With DFT (r2SCAN), we obtain for tetragonal Zr5O3 [I4/mmm, #139] a volume of the unit cell (16 atoms) of 237.8 Å³ and a volume per atom of 14.86 Å³. With LAK, we obtain for tetragonal Zn2Cu2LaB [P4/mmm, #123] a volume of the unit cell (Z = 1) of 99.91 Å³.